Calculated properties

Compound, Space group, System, Theory, Remark, Result
Ba8Rh3Au, "R-3m, rhombohedral", -, r2SCAN+rVV10, -, field gradient Vzz (Rh) -3.40 ×10²¹ V/m²; field gradient's asymmetry (Rh) 0.53
RbKZnSn, "P2_1/m, monoclinic", +3.6% biaxial strain in the (001) plane, PBEsol, -, lowest optical phonon at the zone centre (negative if imaginary) 40.65 cm⁻¹
Al2BiP, "I-42d, tetragonal", at 600 K, r2SCAN+rVV10, -, frequency below which heat is carried (50%) 32 cm-1; frequency below which heat is carried (90%) 67 cm-1
Ti2PdPt5, "Pbam, orthorhombic", -, r2SCAN, -, field gradient Vzz (Ti) -0.27 ×10²¹ V/m²; field gradient's asymmetry (Ti) 0.48; quadrupole coupling size (Ti) 1.64 MHz; highest NQR line (Ti) 0.343 MHz; field gradient Vzz (Pd) -5.84 ×10²¹ V/m²; field gradient's asymmetry (Pd) 0.03
YLuO3, "Pnma, orthorhombic", +4.5% biaxial strain in the (001) plane, PBEsol, -, "energy relative to the unstrained cell 43.05 meV/atom; mean in-plane stress, positive in tension 10.84 GPa"
Sr6YGa(BO3)6, R-3, holes, r2SCAN with spin–orbit coupling, "The holes are so heavy that they may hop rather than move in bands, which the calculation assumes", Seebeck coefficient at 600 K (doping 1e+18 per cm³) 857 μV/K; Seebeck coefficient at 600 K (doping 1e+19 per cm³) 659 μV/K; Seebeck coefficient at 600 K (doping 1e+20 per cm³) 460 μV/K; Seebeck coefficient at 600 K (doping 1e+21 per cm³) 260 μV/K
PrAuPb, "P6_3/mmc, hexagonal", -, r2SCAN, -, width of hyperbolic range 0.00 eV; mean interband ε2 from 800 to 2500 nm 41
TaV2Ga, "P4/mmm, tetragonal", -, r2SCAN with spin–orbit coupling, -, "orbital moments (spins along c, V) -0.054 μB; orbital moments (spins along a, V) -0.062 μB"
Ti2Pt3, I4/mmm, -, PBEsol, -, volume 15 Å³ per atom
Fe3Co5Pd2, "P3m1, trigonal", -, HSE06, -, energy of formation -0.1 eV per atom
Y6NiI10, "P-1, triclinic", -, r2SCAN+rVV10 shifted to the HSE06 gap, -, calculated onset above band gap 0.12 eV; onset of direct absorption at 10 per μm 1.18 eV; direct absorption at 589 nm 1.6 per μm; efficiency of an ideal solar cell 0.5 μm thick by direct absorption 25.5 %
Sm3Re2O9, P-1, -, r2SCAN, -, bulk modulus 151 GPa
Hf2Pt3Pd, P4mm, "(110) surface, 9.7 Å film", PBEsol, -, surface energy 1.6 J/m²
ordered Hf0.5Zr0.5Mo, "P4/mmm, tetragonal", -, HSE06, -, energy of formation 0.2 eV per atom
FeSnSbO6, P42nm, -, r2SCAN+U, -, Curie Weiss temperature -72 K
ScHf3, "Pmm2, orthorhombic", -, r2SCAN, -, interband ε2 (3 eV) 18; interband ε2 (5 eV) 6.2
Ca2Cu5Ga4, "Fmmm, orthorhombic", -, r2SCAN, -, volume 17 Å³ per atom
Be_Ga at the HfN(111)/GaN(0001) interface, -, 2.85×10¹⁴ per cm², r2SCAN, another sort of site lies lower; a lone dopant may differ; an idealized interface; this method failed its lab check on Si and Ge, "energy relative to the main interface site (in place of Ga, in the interior of GaN) 1.25 eV; energy relative to the main interface site (in place of Ga, in the fifth atomic layer of GaN) 0.81 eV; energy relative to the main interface site (in place of Ga, in the third atomic layer of GaN) 0.41 eV; energy relative to the main interface site (in place of Ga, in the first atomic layer of GaN) 0.00 eV; energy relative to the main interface site (in place of Hf, in the second atomic layer of HfN) -0.34 eV"
NaMgAs, "P4/nmm, tetragonal", "Va_{Mg}^0, Mg-rich", r2SCAN, -, unrelaxed formation energy 3.60 eV; change of net moment 1.8 μB
ScPd5Te, "P4/mmm, tetragonal", -, r2SCAN, -, reflectance (450 nm) 53 %; reflectance (550 nm) 58 %; reflectance (633 nm) 62 %; reflectance (650 nm) 63 %
K3Mg2CdF9, P-3m1, -, r2SCAN, -, volume 14 Å³ per atom
SrBiGaO5, "C2/c, monoclinic", -, r2SCAN shifted to the HSE06 gap, -, refractive index at 589 nm (at 17° from c) 2.07; refractive index at 589 nm (along b) 2.10; refractive index at 589 nm (at 42° from a) 2.12
CdCr4Se8, "F-43m, cubic", -, r2SCAN, -, site moments (Cr) 2.83 μB
CaMg2Se3, "Immm, orthorhombic", -, r2SCAN, -, rms displacement along one axis at 298 K (Ca) 0.095 Å; rms displacement along one axis at 298 K (Mg) 0.116 Å; rms displacement along one axis at 298 K (Se) 0.093 Å